Simulation summary

orthorhombic AlCa₂MnS₅ in Cmc2₁
functional: r²SCAN
bulk modulus B: 51 GPa